With phonons at Γ and the response to a field (r²SCAN+rVV10), we obtain for TlBiTe2 [R3m, No. 160] (temperature: 300, bands: hse06, carriers: holes, doping: 19) a total (electronic + ionic) dielectric constant passed to AMSET of 62.8 and a ħω_po of 14 meV.
With phonons at Γ and the response to a field (r²SCAN+rVV10), we obtain for Cs2SnSe3 [C2/m, No. 12] a total (electronic + ionic) dielectric constant passed to AMSET of 7.4 and a ħω_po of 12 meV.